Simulation summary

Crystal  Symmetry  Theory  Lowest optical vibration at Γ [cm⁻¹]
Sr2Fe2O5  Ima2  r²SCAN+U  109